{"formula": "AgNbRb2S4", "sg": "Fddd, No. 70", "case": "silver vacancy", "xc": "DFT-HSE06", "transition level above valence band (+1/-1) [eV]": 0.76, "transition level below conduction band (+1/-1) [eV]": 2.38}
{"formula": "Rh5W3", "sg": "Amm2, No. 38", "case": "4.5 GPa", "xc": "DFT-r2SCAN", "density of states within about 0.2 eV of the Fermi level [states/eV per atom]": 0.753}
{"formula": "Ti2Ag", "sg": "I4/mmm", "case": "(101) surface, ending in half a plane of Ag over Ti", "xc": "DFT-r2SCAN", "tensile surface stress averaged over directions [N/m]": 2.0}
{"formula": "amorphous Hf0.6Al0.4O1.8 deposited on AlGaAs2", "xc": "r2SCAN with hybrid band edges", "remark": "a learned potential made the glass; this method failed its lab check", "electron barrier [eV]": 1.613, "hole barrier [eV]": 3.233}
{"formula": "CsK2OCl", "sg": "P4/mmm", "xc": "r2SCAN+rVV10", "hole mass (in the ab plane) [m_e]": 15, "hole mass (along c) [m_e]": 0.35}
{"formula": "bismuth chromite", "sg": "Pnma, No. 62", "xc": "r2SCAN+U", "sizes of spin moments (with spin-orbit coupling, Cr) [μB]": 2.41}
{"formula": "Mn2TaTi", "sg": "Fm-3m, No. 225", "xc": "DFT-r2SCAN", "interband ε2 (3 eV)": 29, "interband ε2 (5 eV)": 21}
{"formula": "Li3S6TiY2", "sg": "C2/m, No. 12", "xc": "DFT-r2SCAN", "net moment [μB per atom]": 0.00}